| compound | symmetry | functional | result | lab value |
|---|---|---|---|---|
| HoPd2Si | Pnma | DFT (r2SCAN) | shear modulus of elasticity 53.7 GPa; Young's modulus 143 GPa; ν 0.33; D_calc 9.75 g/cm^3; bulk modulus 139 GPa; universal anisotropy factor A_U 0.17 | - |
| monoclinic NaBrO2 | P2_1/c, no. 14 | DFT (r2SCAN) | shear modulus of elasticity 10.6 GPa; Young's modulus 27.2 GPa; ν 0.28; D_calc 3.31 g/cm^3; bulk modulus 19.6 GPa; universal anisotropy factor A_U 2.2 | - |
| cubic VFeCoGe | F-43m, no. 216 | DFT (r2SCAN) | shear modulus of elasticity 94.5 GPa; Young's modulus 247 GPa; ν 0.31; D_calc 8.49 g/cm^3; bulk modulus 216 GPa; universal anisotropy factor A_U 0.91 | - |
| tetragonal Cu2Sn | P4/nmm, no. 129 | DFT (r2SCAN) | shear modulus of elasticity 38.4 GPa; Young's modulus 103 GPa; ν 0.34; D_calc 8.67 g/cm^3; bulk modulus 103 GPa; universal anisotropy factor A_U 0.12 | - |
| monoclinic HfTi2Ni4As4 | Pm, no. 6 | DFT (r2SCAN) | shear modulus of elasticity 74.4 GPa; Young's modulus 192 GPa; ν 0.29; D_calc 8.19 g/cm^3; bulk modulus 150 GPa; universal anisotropy factor A_U 0.08 | - |
| pyrochlore Pt2In2O7 | - | DFT (r2SCAN) | shear modulus of elasticity 110 GPa; Young's modulus 283 GPa; ν 0.29; D_calc 9.74 g/cm^3; bulk modulus 222 GPa; universal anisotropy factor A_U 0.01 | - |
| monoclinic C10H15Br2Cl3O | P2_1, no. 4 | r2SCAN+rVV10 | shear modulus of elasticity 4.9 GPa; Young's modulus 12.8 GPa; ν 0.32; D_calc 1.94 g/cm^3; bulk modulus 11.6 GPa; universal anisotropy factor A_U 1.1 | - |
| orthorhombic YMn3AlB | Amm2, no. 38 | DFT (r2SCAN) | shear modulus of elasticity 77 GPa; Young's modulus 181 GPa | - |
| CdAs2 | P21/c | r2SCAN+rVV10 | shear modulus of elasticity 20.1 GPa; Young's modulus 53.2 GPa; ν 0.32; D_calc 5.37 g/cm^3; bulk modulus 49.6 GPa; universal anisotropy factor A_U 0.85 | CdAs2 (I4122): density = 5.86 g/cm³ (293 K) |
| trigonal SrYZn2Ga2 | P-3m1, no. 164 | DFT (r2SCAN) | shear modulus of elasticity 42.0 GPa; Young's modulus 101 GPa; ν 0.20; D_calc 5.53 g/cm^3; bulk modulus 54.9 GPa; universal anisotropy factor A_U 0.70 | - |
| cubic MgCr2Se4 | Fd-3m, no. 227 | DFT (r2SCAN) | shear modulus of elasticity 29 GPa; Young's modulus 77 GPa | - |
| tetragonal NaGdCu2F8 | I422, no. 97 | r2SCAN+U | shear modulus of elasticity 32 GPa; Young's modulus 84 GPa | - |